Calculated properties

At the r2SCAN with HSE06 band edges level, the Cl_O defect in orthorhombic LiCl·H2O (space group Cmcm) shows a (1−/1+) charge transition level above the VBM of 3.35 eV and a (1−/1+) charge transition level below the CBM of 3.59 eV. According to r²SCAN, monoclinic Pt4In5Hf (space group C2/m) has a calculated band gap of 0.0 eV.